Computed values

formula & symmetry & case & method & remark & result \\
\hline
trigonal ReMoW2S8 & #156 & (0001)-plane biaxial strain: -1.6% & GFN1-xTB (tight binding) & doubtful: it relaxed to a cell whose proportions differ from the given one's by over 8% & volume 16.8 Å³/atom \\
Si & P-1 & As substituting for Si (site 4 of 4), 1 in 32 & DFT-PBEsol & - & lattice constant a 3.902 Å; lattice constant b 6.271 Å; lattice constant c 7.157 Å; mean distance from the doped site to its 4 nearest neighbours 2.416 Å; change in volume per atom 0.193 % \\
monoclinic ordered In0.5Al0.5F2 & #15 & - & DFT-HSE06 & - & theoretical least direct gap 3.55 eV \\
NaIr2Si2 & I4/mmm & - & DFT-PBEsol & - & resistivity at 300 K 27.4 μΩ cm \\